Computed values

[r²SCAN] ZrNbB4 (P6/mmm): ΔE_hull = 0.0 meV per atom, energy of cohesion = 7.06 eV per atom, DOS(EF) = 0.23 per eV per atom, band value of the electronic specific heat coefficient = 3.18 mJ/(mol K²), theoretical density = 6.47 g/cm³